DFT results

TiNi14Ga [P4/mmm, #123] by r2SCAN + spin-orbit coupling -> titanium orbital moment m_orb for S ∥ c -0.005 μB, mL(Ti) with spins along the a direction -0.006 μB